[r2SCAN meta-GGA] TiTa2Si6 (C222): first-neighbor distance r(Si–Si) = 2.54 Å, nearest-neighbour Ti–Si distance = 2.57 Å, nearest-neighbour Ta–Si distance = 2.61 Å
[r2SCAN meta-GGA] YbCo5P3 (Pnma): nearest-neighbour Co–P distance = 2.14 Å, nearest-neighbour Yb–P distance = 2.73 Å
[r2SCAN+rVV10] AsEu3Se2 (No. 71): nearest-neighbour Eu–As distance = 2.99 Å, nearest-neighbour Eu–Se distance = 3.03 Å
[r2SCAN+rVV10] C12OBr10 (P-1): nearest-neighbour C–O distance = 1.37 Å, first-neighbor distance r(C–C) = 1.39 Å, nearest-neighbour C–Br distance = 1.87 Å
[r2SCAN meta-GGA] Li2ScReN4 (I212121): nearest-neighbour Re–N distance = 1.80 Å, nearest-neighbour Li–N distance = 2.01 Å, nearest-neighbour Sc–N distance = 2.07 Å
[r2SCAN+rVV10] PuRb4S12U3 (No. 229): nearest-neighbour U–S distance = 2.54 Å, nearest-neighbour Pu–S distance = 2.65 Å, nearest-neighbour Rb–S distance = 3.67 Å
[r2SCAN meta-GGA] Be2F8RbY (No. 12): nearest-neighbour Be–F distance = 1.48 Å, nearest-neighbour Y–F distance = 2.17 Å, nearest-neighbour Rb–F distance = 2.88 Å
[r2SCAN meta-GGA] Au3Ba7Pt (No. 8): nearest-neighbour Ba–Pt distance = 2.97 Å, nearest-neighbour Ba–Au distance = 3.23 Å